Compound  Symmetry  Case  Method  G0W0 quasiparticle band gap including spin-orbit coupling (r2SCAN starting point) [eV]  Energy separation between spin-up and spin-down conduction band minima from single-shot GW on r2SCAN with SOC [eV]  E(lowest empty d) − E_CBM (G₀W₀/r²SCAN + SOC) [eV]
CoCs4O6Ti  Amm2  start: r²SCAN  spin-polarised G₀W₀@r2SCAN (with r2SCAN+U's spin-orbit coupling added)  3.13  0.00  0.00